First-principles data

Calculations on Hf4TiCu (space group P4/mmm) with DFT-r2SCAN yield an absolute value of the spin moment μ<sub>S</sub> at the Ti site (SOC included) of 1.12 μ_B.
With r²SCAN+rVV10, we obtain for K<sub>3</sub>BiPu<sub>2</sub>S<sub>6</sub> (potassium bismuth plutonium sulfide) (space group No. 12) an absolute value of the spin moment μ<sub>S</sub> at the Pu site (SOC included) of 4.56 μ_B.
With DFT-r2SCAN, we obtain for Pb<sub>2</sub>CuAs<sub>2</sub>O<sub>8</sub> (space group No. 12) an absolute value of the spin moment μ<sub>S</sub> at the Cu site (SOC included) of 0.67 μ_B.
With r²SCAN+rVV10, we obtain for K<sub>2</sub>Ag<sub>2</sub>NpTe<sub>4</sub> (potassium silver neptunium telluride) (space group No. 12) an absolute value of the spin moment μ<sub>S</sub> at the Np site (SOC included) of 3.17 μ_B.